DFT results

PET-OMat-S (machine-learned potential) run on Zr3Si3N8 [#146] finished: conventional cell volume (hexagonal axes) = 505.9 Å³, number of formula units Z = 3, volume per atom = 12.05 Å³
LDA run on Ba2TeSe [#123] finished: cell volume = 150.3 Å³, number of formula units Z = 1